B2 NdCd(110) contact to B1 NaI(100) by r2SCAN+rVV10 with HSE06 band edges (remark: this method failed a lab check: a barrier's change between two metals on one substrate; 4f levels left out) => electron barrier 0.91 eV, hole barrier 3.56 eV
monolayer h-BN on Rh(110) by r2SCAN+rVV10 with HSE06 band edges => electron barrier 2.322 eV, hole barrier 3.299 eV
Cmcm SrSn(001) on I41/a CaWO4(101) by r2SCAN+rVV10 with HSE06 band edges (remark: this method failed a lab check: a barrier's change between two metals on one substrate) => electron barrier 1.18 eV, hole barrier 4.40 eV
amorphous Al0.6Si0.4O1.24N0.31 on GaN by r2SCAN with hybrid band edges (remark: a learned potential made the glass; this method failed a lab check: barrier for electrons) => electron barrier 2.97 eV
cubic NbN(100) contact to tetragonal Pr₂O₂Te(101) by r2SCAN+rVV10 with HSE06 band edges (remark: this method failed a lab check: a barrier's change between two metals on one substrate; 4f levels left out) => electron barrier 0.772 eV, hole barrier 1.47 eV
Pm-3n V3Sb(100) on P42/nmc ZrO2(001) by r2SCAN+rVV10 with HSE06 band edges (remark: this method failed a lab check: a barrier's change between two metals on one substrate) => electron barrier 1.32 eV, hole barrier 4.37 eV
ZrNi on Ge(110) by r2SCAN with HSE06 band edges (remark: this method failed its lab check) => electron barrier 0.49 eV, hole barrier 0.17 eV
Fd-3m PrPt2(110) on Pnma LaAsTe(001) by r2SCAN+rVV10 with HSE06 band edges (remark: this method failed a lab check: a barrier's change between two metals on one substrate; 4f levels left out) => electron barrier -0.0294 eV, hole barrier 0.484 eV
interface between Y₅Si₃ and InAs(110) by r2SCAN with HSE06 band edges (remark: this method failed its lab check) => electron barrier -0.48 eV, hole barrier 0.73 eV
Ir(111) on litharge-structured PbO(001) by r2SCAN+rVV10 with HSE06 band edges => electron barrier 0.780 eV
hexagonal Co(0001) contact to rhombohedral AgScO₂(0001) by r2SCAN+rVV10 with HSE06 band edges (remark: this method failed a lab check: a barrier's change between two metals on one substrate) => electron barrier 2.94 eV, hole barrier 0.58 eV
α-Th(111) contact to chalcopyrite MgGeAs₂(100) by r2SCAN+rVV10 with HSE06 band edges (remark: this method failed a lab check: a barrier's change between two metals on one substrate) => electron barrier 0.615 eV, hole barrier 0.898 eV
I4/m Ti5Se4(100) on Fm-3m BaS(100) by r2SCAN+rVV10 with HSE06 band edges (remark: this method failed a lab check: a barrier's change between two metals on one substrate) => electron barrier 0.401 eV, hole barrier 2.66 eV
amorphous Al₀.₈Ti₀.₂O₁.₆/monolayer MoSe₂ interface by r2SCAN with hybrid band edges (remark: a learned potential made the glass; this method failed its lab check) => electron barrier 1.258 eV, hole barrier 3.256 eV
C49 ZrSi₂(010) contact to orthorhombic Sr₂In₂O₅(100) by r2SCAN+rVV10 with HSE06 band edges (remark: this method failed a lab check: a barrier's change between two metals on one substrate) => electron barrier 0.70 eV, hole barrier 1.59 eV
orthorhombic ZrSi(010) contact to orthorhombic CaZrO₃(100) by r2SCAN+rVV10 with HSE06 band edges (remark: this method failed a lab check: a barrier's change between two metals on one substrate) => electron barrier 1.25 eV, hole barrier 4.39 eV
cubic VN(100) contact to layered hexagonal MgMoN₂(101̄2) by r2SCAN+rVV10 with HSE06 band edges (remark: this method failed a lab check: a barrier's change between two metals on one substrate) => electron barrier 1.05 eV, hole barrier 0.23 eV
NaCl-type InTe(111) contact to cubic CdF₂(111) by r2SCAN+rVV10 with HSE06 band edges (remark: this method failed a lab check: a barrier's change between two metals on one substrate) => electron barrier 0.0915 eV, hole barrier 5.13 eV
Cr(110) on ZrO₂(001) (tetragonal zirconia type) by r2SCAN+rVV10 with HSE06 band edges => electron barrier 1.17 eV
Fm-3m Ag(110) on Pnma SrCaGe(001) by r2SCAN+rVV10 with HSE06 band edges (remark: this method failed a lab check: a barrier's change between two metals on one substrate) => electron barrier 0.643 eV, hole barrier 0.213 eV
interface between Ag₃Sb and InAlAs₂(001) by r2SCAN with HSE06 band edges (remark: this method failed its lab check) => electron barrier 0.70 eV, hole barrier 0.66 eV
B2 TbZn(100) contact to rhombohedral ZnCO₃(101̄4) by r2SCAN+rVV10 with HSE06 band edges (remark: this method failed a lab check: a barrier's change between two metals on one substrate; 4f levels left out) => electron barrier 1.24 eV, hole barrier 4.60 eV
interface between Pt₇Cu and BAs(001) by r2SCAN with HSE06 band edges (remark: this method failed its lab check) => electron barrier 1.29 eV, hole barrier 0.47 eV
cubic Cu₃Au(100) contact to olivine-type BeAl₂O₄(101), coincidence cell 2 by r2SCAN+rVV10 with HSE06 band edges (remark: this method failed a lab check: a barrier's change between two metals on one substrate) => electron barrier 4.36 eV, hole barrier 4.04 eV
cubic Nb₃Ge(111) contact to hexagonal SrAgP(0001) by r2SCAN+rVV10 with HSE06 band edges (remark: this method failed a lab check: a barrier's change between two metals on one substrate) => electron barrier 0.900 eV, hole barrier 0.0432 eV
α-Al(111) contact to hexagonal MoTe₂(0001) by r2SCAN+rVV10 with HSE06 band edges (remark: this method failed a lab check: a barrier's change between two metals on one substrate) => electron barrier 0.373 eV, hole barrier 0.835 eV
orthorhombic Pd₃Te₂(110) contact to hexagonal LaSeF(101̄0) by r2SCAN+rVV10 with HSE06 band edges (remark: this method failed a lab check: a barrier's change between two metals on one substrate) => electron barrier 1.43 eV, hole barrier 1.02 eV
P6422 TaSi2(10-10) on I4/mmm CaO2(001) by r2SCAN+rVV10 with HSE06 band edges (remark: this method failed a lab check: a barrier's change between two metals on one substrate) => electron barrier 0.876 eV, hole barrier 4.23 eV
cubic MgPd(110) contact to spinel Ag₂MoO₄(110) by r2SCAN+rVV10 with HSE06 band edges (remark: this method failed a lab check: a barrier's change between two metals on one substrate) => electron barrier 1.16 eV, hole barrier 2.34 eV
interface between LaZn₄ and Ge(111) by r2SCAN with HSE06 band edges (remark: this method failed its lab check) => electron barrier 0.50 eV, hole barrier 0.16 eV
I41md TaAs(103) on F-43m SiGe(110) by r2SCAN+rVV10 with HSE06 band edges (remark: this method failed a lab check: a barrier's change between two metals on one substrate) => electron barrier 0.80 eV, hole barrier 0.21 eV
cubic SrTl(110) contact to orthorhombic Ag₃PS₄(100) by r2SCAN+rVV10 with HSE06 band edges (remark: this method failed a lab check: a barrier's change between two metals on one substrate) => electron barrier 0.50 eV, hole barrier 1.80 eV